First-principles data

formula; symmetry; case; method; remark; result
Rb2Cu2TiS4; P42/mcm; Ti vacancy; HSE06 hybrid DFT; -; "transition level ε(−1/−2) measured from the VBM 1.69 eV; transition level ε(−1/−2) measured down from the CBM 0.95 eV; transition level ε(−2/−3) measured from the VBM 2.42 eV"
delafossite AgScO2; R-3m; interstitial Ag; HSE06 hybrid DFT; -; "transition level ε(+1/0) measured from the VBM 2.76 eV; transition level ε(+1/0) measured down from the CBM 0.76 eV; transition level ε(0/−1) measured from the VBM 3.03 eV; transition level ε(0/−1) measured down from the CBM 0.48 eV"
K6Na3GaSb4; P63/mmc; C on Sb's site, site 6h at 0.48 0.96 0.25; r2SCAN+rVV10 with HSE06 band edges; -; "transition level ε(+2/+1) measured from the VBM 0.29 eV; transition level ε(+2/+1) measured down from the CBM 1.09 eV; transition level ε(0/−1) measured from the VBM 1.12 eV; transition level ε(0/−1) measured down from the CBM 0.26 eV"
ordered Hf0.25Ti0.75O2; P-1; Al-for-Hf substitution (Al_Hf); HSE06 hybrid DFT; -; "transition level ε(+1/−1) measured from the VBM 1.43 eV; transition level ε(+1/−1) measured down from the CBM 2.63 eV"
CaP2O6; Cc; Ca interstitial (Ca_i); HSE06 hybrid DFT; further charges may be stable; "transition level ε(+2/0) measured from the VBM 4.59 eV; transition level ε(+2/0) measured down from the CBM 3.10 eV"
2H-MoS2; -; La-for-Mo substitution (La_Mo); DD-RSH-CAM; further charges may be stable; "transition level ε(0/−1) measured from the VBM 0.38 eV; transition level ε(0/−1) measured down from the CBM 1.09 eV; transition level ε(−1/−2) measured from the VBM 0.73 eV; transition level ε(−1/−2) measured down from the CBM 0.74 eV"
orthorhombic antiperovskite Ca3SiO; Pnma; O vacancy (V_O); r2SCAN with HSE06 band edges; further charges may be stable; "transition level ε(+1/0) measured from the VBM 0.13 eV; transition level ε(+1/0) measured down from the CBM 0.49 eV"
SrAl4O7; C2/c; Mg-for-Al substitution (Mg_Al), 8f site, fractional coordinates 0.12, 0.44, 0.77; HSE06 hybrid DFT; -; "transition level ε(0/−1) measured from the VBM 1.10 eV; transition level ε(0/−1) measured down from the CBM 4.45 eV"
Be2Ge2AsP3; C2; As vacancy (V_As); HSE06 hybrid DFT; -; "transition level ε(+1/0) measured from the VBM 0.45 eV; transition level ε(+1/0) measured down from the CBM 1.03 eV; transition level ε(0/−1) measured from the VBM 0.90 eV; transition level ε(0/−1) measured down from the CBM 0.58 eV"
ordered Hf0.5Zr0.5O2; Pc; Mg–La complex (Mg_Hf–La_Hf), alloy with ordered site occupancy; HSE06 hybrid DFT; the host may rearrange around La_Hf–Mg_Hf(+1); "transition level ε(+1/0) measured from the VBM 0.57 eV; transition level ε(+1/0) measured down from the CBM 5.01 eV"
Ga3O3(PO4); R3m; O vacancy, site 9b at 0.23 0.77 0.2; DD-RSH-CAM; further charges may be stable; "transition level ε(+2/0) measured from the VBM 4.83 eV; transition level ε(+2/0) measured down from the CBM 2.60 eV"
RhPSe; P2_13; Br-for-Se substitution (Br_Se); DD-RSH-CAM; further charges may be stable; "transition level ε(+1/0) measured from the VBM 1.64 eV; transition level ε(+1/0) measured down from the CBM 0.02 eV"